Simulation summary

Q: What does an optimally tuned hybrid (PBE-based, with a spin-orbit correction) give for HgSe3Si (C2221, orthorhombic)?
A: The computed Eg,dir − Eg,fund (OT hybrid functional) is 0.00 eV.

Task: estimate the DFT (r2SCAN) result for cadmium metal (Fm-3m, cubic) (remark: doubtful).
Answer: mean density of states in a window of roughly ±0.4 eV centred on EF 0.360 states/eV per atom

Task: estimate the DFT (r2SCAN) result for SbTi2 (I4/mmm, tetragonal).
Answer: net magnetic moment μ 0.0 Bohr magnetons per atom

Task: estimate the DFT (PBE) result for Se3TaZr (P6322, hexagonal).
Answer: ρ 7.58 g/cm³, decomposition energy (negative if stable) 8 meV/atom, cohesive energy Ec 5.51 eV atom⁻¹ and N(EF) 0.17 per eV per atom